When orthorhombic Co6 Dy3 Sn5 (space group Immm, No. 71) is calculated with DFT (r2SCAN), the Dy 5d partial density of states at the Fermi level per eV per Dy atom is 0.55, the Co 3d partial density of states at the Fermi level per eV per Co atom is 0.80, the Sn 5s partial density of states at the Fermi level per eV per Sn atom is 0.029 and the Sn 5p partial density of states at the Fermi level per eV per Sn atom is 0.29.

We ran DFT (r2SCAN) on rhombohedral Au4 La1 Sc2 Zn1 (space group R-3m, No. 166) and found that its La 5d partial density of states at the Fermi level per eV per La atom is 0.82, its La 4f partial density of states at the Fermi level per eV per La atom is 0.11, its Sc 3d partial density of states at the Fermi level per eV per Sc atom is 1.00, its Au 5d partial density of states at the Fermi level per eV per Au atom is 0.061 and its Zn 3d partial density of states at the Fermi level per eV per Zn atom is 0.007.